Computed values

At the r²SCAN+U level, MnSO4 [C2/c] shows a volume of the unit cell of 319.9 Å³ and a number of formula units Z of 4.